Simulation summary

| Crystal | Space group | Functional | Result |
|---|---|---|---|
| chernovite (yttrium orthoarsenate) | - | r2SCAN meta-GGA | unit-cell volume (24 atoms) 314.9 Å³ |
| Mg2TiSn | P4/mmm | AM05 | unit-cell volume (Z = 1) 78.03 Å³ |
| BeCN2 | I-4m2 | r2SCAN meta-GGA | unit-cell volume (Z = 2) 75.60 Å³ |
| BaSrIn2 | P4/mmm | PET-MAD-S 1.6 (machine-learned potential) | unit-cell volume 143.7 Å³; number of formula units Z 1 |
| Ni5Mn2O8 | Immm | r2SCAN meta-GGA | unit-cell volume 291.9 Å³; number of formula units Z 2 |
| Co4AlB4 | Immm | r2SCAN meta-GGA | unit-cell volume (Z = 2) 150.7 Å³ |
| Lu2TeH4 | R-3m | ωB97X | unit-cell volume (hexagonal axes, 21 atoms) 273.6 Å³ |
| ordered Ge0.4Si0.6 | Cm | PET-OMat-S (machine-learned potential) | unit-cell volume (20 atoms) 432.3 Å³; volume per atom 21.62 Å³ |
| K2Zn2Be3F12 | P213 | r2SCAN meta-GGA | unit-cell volume (76 atoms) 975.8 Å³; volume per atom 12.84 Å³ |
| BaCaPd | P21/m | PET-OMat-S (machine-learned potential) | unit-cell volume 229.6 Å³; number of formula units Z 2 |
| TaCoNiAl5 | Pmm2 | r2SCAN meta-GGA | unit-cell volume 110.4 Å³; number of formula units Z 1 |
| Na2Ni3O6(O2) | P-1 | r2SCAN+U | unit-cell volume (Z = 1) 164.3 Å³ |
| LaAlSeS | Pm | r2SCAN meta-GGA | unit-cell volume (Z = 1) 95.65 Å³; volume per atom 23.91 Å³ |
| Mg2BeHg3Te6 | P3m1 | r2SCAN+SOC | unit-cell volume 392.0 Å³; number of atoms in the cell 12 |
| K2AgLiTeSe | I212121 | r2SCAN meta-GGA | unit-cell volume (24 atoms) 672.9 Å³ |
| ordered Zn0.75Cd0.25Te | P-43m | PET-OMAD-S (machine-learned potential) | unit-cell volume (8 atoms) 236.0 Å³ |